Calculated properties

rhombohedral MgAg5 (space group R32) / r²SCAN / NN Ag–Ag separation: 2.89 Å / shortest Mg–Ag bond length: 2.90 Å
rhombohedral Ca3Y3ScSe8 (space group R-3m) / r²SCAN+rVV10 / shortest Sc–Se bond length: 2.77 Å / shortest Y–Se bond length: 2.86 Å / shortest Ca–Se bond length: 2.90 Å